r2SCAN with HSE06 band edges run on triclinic In4Sn3O12 (P1), point defect O_i finished: (+3/+2) triple donor level below the conduction band = 2.16 eV, (+2/+1) double donor level above the valence band = 0.67 eV, (+2/+1) double donor level below the conduction band = 2.07 eV, (+1/0) donor level above the valence band = 1.06 eV, (+1/0) donor level below the conduction band = 1.68 eV